Calculated properties

r2SCAN+U gives ZnNi7Fe16O32 (P1) a unit cell volume of 586.3 Å³ and a number of formula units Z of 1.
LDA predicts that ZrTe2 (C2/m) has a unit cell volume (Z = 2) of 171.3 Å³ and a volume per atom of 28.55 Å³.
r2SCAN+rVV10 gives AsB5N4 (P1) a unit cell volume (20 atoms) of 198.0 Å³.
PET-OMat-S (machine-learned potential) predicts that IrPtSn4 (P4/mmm) has a unit cell volume (Z = 1) of 136.3 Å³.
PET-MAD-S 1.6 (machine-learned potential) gives BN3Zr4 (Pm-3m) a unit cell volume (8 atoms) of 101.8 Å³ and a volume per atom of 12.72 Å³.
r²SCAN predicts that PbZnSe2 (P63mc) has a unit cell volume (Z = 2) of 239.1 Å³.
SevenNet-l3i5 (machine-learned potential) gives double perovskite AlO6Sr2Ta (Fm-3m) a unit cell volume of 486.1 Å³, a number of formula units Z of 4 and a volume per atom of 12.15 Å³.
OFR2 predicts that Pd3Zn (I4/mmm) has a unit cell volume of 114.4 Å³ and a number of formula units Z of 2.
r²SCAN gives La2O6PbZr (R32) a unit cell volume (hexagonal axes, Z = 3) of 524.7 Å³.
PBEsol gives Co9CuTiW (R3m) a unit cell volume (hexagonal axes) of 398.4 Å³ and a number of formula units Z of 3.
PET-OMat-S (machine-learned potential) gives TiWO5 (Pmc21) a unit cell volume (14 atoms) of 235.1 Å³.
r²SCAN gives CoTa (Pm-3m) (remark: not the ground state) a unit cell volume of 28.96 Å³, a number of atoms in the cell of 2 and a volume per atom of 14.48 Å³.